First-principles data

Tl2Cd2TeO6 [C2/m, no. 12] | r2SCAN meta-GGA | electron density-of-states effective mass: 0.27 m₀ | effective DOS Nc (T = 300 K): 3.5e+18 per cm³ | energy separation between the two lowest conduction bands: 1.62 eV | effective hole mass: 0.84 m₀ | valence-band density-of-states effective mass: 1.7 m₀ | valence-band effective DOS at 300 K: 5.6e+19 per cm³
LiBeF3 [C2/c] | r2SCAN meta-GGA | electron density-of-states effective mass: 0.72 m₀ | effective DOS Nc (T = 300 K): 1.5e+19 per cm³ | energy separation between the two lowest conduction bands: 3.01 eV | effective hole mass: 5.1 m₀ | valence-band density-of-states effective mass: 8.1 m₀ | valence-band effective DOS at 300 K: 5.8e+20 per cm³
LiCl2 [P-1] | r2SCAN+rVV10 | electron density-of-states effective mass: 11 m₀ | effective DOS Nc (T = 300 K): 9.2e+20 per cm³ | energy separation between the two lowest conduction bands: 3.96 eV | effective hole mass: 2.1 m₀ | valence-band density-of-states effective mass: 6.9 m₀ | valence-band effective DOS at 300 K: 4.5e+20 per cm³
C-type ferric metaphosphate | r2SCAN+U | electron density-of-states effective mass: 30 m₀ | effective DOS Nc (T = 300 K): 4.1e+21 per cm³ | energy separation to the next conduction band of the same spin: 0.00 eV | effective hole mass: 7.6 m₀ | valence-band density-of-states effective mass: 7.4 m₀ | valence-band effective DOS at 300 K: 5.1e+20 per cm³
CsGaS2-mC16 | r2SCAN+rVV10 | electron density-of-states effective mass: 2.2 m₀ | effective DOS Nc (T = 300 K): 8.2e+19 per cm³ | energy separation between the two lowest conduction bands: 0.21 eV | effective hole mass: 2.7 m₀ | valence-band density-of-states effective mass: 4.6 m₀ | valence-band effective DOS at 300 K: 2.5e+20 per cm³
Tm2S3 (thulium sesquisulfide) [R-3c, no. 167] | r2SCAN meta-GGA | electron density-of-states effective mass: 4.2 m₀ | effective DOS Nc (T = 300 K): 2.2e+20 per cm³ | energy separation between the two lowest conduction bands: 0.00 eV | effective hole mass: 1.2 m₀ | valence-band density-of-states effective mass: 1.3 m₀ | valence-band effective DOS at 300 K: 3.8e+19 per cm³
AlPS4 (aluminium thiophosphate) [P222, no. 16] | r2SCAN+rVV10 | electron density-of-states effective mass: 3.6 m₀ | effective DOS Nc (T = 300 K): 1.7e+20 per cm³ | energy separation between the two lowest conduction bands: 0.05 eV | effective hole mass: 1.9 m₀ | valence-band density-of-states effective mass: 1.9 m₀ | valence-band effective DOS at 300 K: 6.4e+19 per cm³
BiNbO4 (bismuth orthoniobate) [C2/c, no. 15] | r2SCAN meta-GGA | electron density-of-states effective mass: 1.3 m₀ | effective DOS Nc (T = 300 K): 3.6e+19 per cm³ | energy separation between the two lowest conduction bands: 0.45 eV | effective hole mass: 2.8 m₀ | valence-band density-of-states effective mass: 6.2 m₀ | valence-band effective DOS at 300 K: 3.9e+20 per cm³
SrSnV2O8 [C2/c, no. 15] | r2SCAN meta-GGA | electron density-of-states effective mass: 6.4 m₀ | effective DOS Nc (T = 300 K): 4e+20 per cm³ | energy separation between the two lowest conduction bands: 0.00 eV | effective hole mass: 3.7 m₀ | valence-band density-of-states effective mass: 5.3 m₀ | valence-band effective DOS at 300 K: 3.1e+20 per cm³
C8HCsN4O2 [P-1, no. 2] | r2SCAN+rVV10 | electron density-of-states effective mass: 10 m₀ | effective DOS Nc (T = 300 K): 8.4e+20 per cm³ | energy separation between the two lowest conduction bands: 0.03 eV | effective hole mass: 3.1 m₀ | valence-band density-of-states effective mass: 5.4 m₀ | valence-band effective DOS at 300 K: 3.2e+20 per cm³
Na3CrCl6 [P-31c, no. 163] | r2SCAN+U | electron density-of-states effective mass: 7.4 m₀ | effective DOS Nc (T = 300 K): 5.1e+20 per cm³ | energy separation to the next conduction band of the same spin: 0.00 eV | absolute energy difference between the majority- and minority-spin conduction band edges: 1.37 eV | effective hole mass: 12 m₀ | valence-band density-of-states effective mass: 13 m₀
C16H21ClNRu [P-1, no. 2] | r2SCAN+rVV10 | electron density-of-states effective mass: 13 m₀ | effective DOS Nc (T = 300 K): 1.1e+21 per cm³ | energy separation between the two lowest conduction bands: 1.05 eV | effective hole mass: 13 m₀ | valence-band density-of-states effective mass: 11 m₀ | valence-band effective DOS at 300 K: 9.3e+20 per cm³